DFT results

Compound	Symmetry	Functional	Result
CsCl-type MgRh	-	MACE-MPA-0 (machine-learned potential)	cell volume (Z = 1) 30.79 Å³
Cs2PdTe2	Immm	r²SCAN	cell volume V 390.5 Å³; number of atoms in the cell 10
Si3C	Fmm2	DFT-LDA	unit cell volume (Z = 4) 241.2 Å³; volume per atom 15.08 Å³
Cd4As2I3	Pa-3	optB88-vdW	volume of the unit cell 2286 Å³; number of atoms in the cell 72; volume per atom 31.75 Å³